First-principles data

Ti2GeO6 (Ibam, orthorhombic) | r²SCAN+rVV10 | total spin moment: 0.00 μB/formula unit